Computed values

According to r²SCAN, Ca5(AsO4)3(O2) (P63/m) has a mean Bader charge on calcium atoms of 1.66 e, a mean Bader charge on arsenic atoms of 2.80 e and a mean Bader charge on oxygen atoms of -1.19 e.
According to r²SCAN, Ti6MoCo (I4/mmm, no. 139) has a bulk modulus B_0 of 122 GPa.
According to HSE06, Si on Ga's site next to Zn on Ga's site in zinc-blende GaP (F-43m) has an E_b (isolated defects minus complex) for Fermi level at the valence band maximum of 0.37 eV, an E_b (isolated defects minus complex) for Fermi level in the middle of the gap of 0.37 eV, an E_b (isolated defects minus complex) for Fermi level at the conduction band minimum of 0.37 eV and an E_b (isolated defects minus complex) for neutral defects of 2.61 eV.
At the r2SCAN+rVV10 level, C13H12Br2N4OPb (P-1, no. 2) shows a hole DOS effective mass of 6.4 m0, a valence band effective density of states N_v at 300 K of 4e+20 cm^-3 and a valence-band separation E_v1 − E_v2 of 0.00 eV.